First-principles data

Crystal	Space group	Case	Theory	Remark	Result
double perovskite La2NiPtO6	-	-	r2SCAN+U	-	rms displacement at 298 K (Pt, a) 0.055 Å; rms displacement at 298 K (Pt, b) 0.054 Å; rms displacement at 298 K (Pt, c) 0.053 Å; rms displacement at 298 K (O, a) 0.083 Å; rms displacement at 298 K (O, b) 0.088 Å; rms displacement at 298 K (O, c) 0.083 Å
monoclinic zirconium oxide	P21/c	Mg substitutional on Zr (MgZr)	PBE0	the host may rearrange around Mg_Zr(+2); the host may rearrange around Mg_Zr(+1)	transition level above valence band (+2/+1) 0.61 eV
In3SnI5	P21/c	-	r2SCAN+rVV10	-	nearest neighbours (Sn–I) 3.04 Å; nearest neighbours (In–I) 3.33 Å; nearest neighbours (In–In) 3.40 Å
cubic double perovskite strontium aluminum niobate	-	(111) in-plane biaxial strain of +2.25%	r2SCAN+rVV10	doubtful: the result may have an error that comes from the set-up or the analysis	hole mass (harmonic mean over directions) 1.244 m_e
Ta2Te3	C2/m	at 300 K	r2SCAN+rVV10	-	median speed (heat carriers along the best direction) 1.7 km/s; median lifetime (heat carriers along the best direction) 20 ps
NpCr2Si2	I4/mmm	-	DFT (r2SCAN)	-	electrons per atom (filled shells, Np 6d) 2.7; band centre from the Fermi level (filled shells, Np 6d) -2.83 eV; electrons per atom (filled shells, Np 5f) 4.0; band centre from the Fermi level (filled shells, Np 5f) -1.10 eV; electrons per atom (filled shells, Cr 3d) 5.0; band centre from the Fermi level (filled shells, Cr 3d) -2.06 eV
MnPdAuZn	I-4m2	-	DFT (r2SCAN)	-	states at the Fermi level per eV per atom of its element (Mn 3d) 0.24; states at the Fermi level per eV per atom of its element (Pd 4d) 0.17; states at the Fermi level per eV per atom of its element (Au 5d) 0.067; states at the Fermi level per eV per atom of its element (Zn 3d) 0.004
PaBO4	I41/amd	-	hybrid DFT (HSE06)	-	calculated band gap 4.4 eV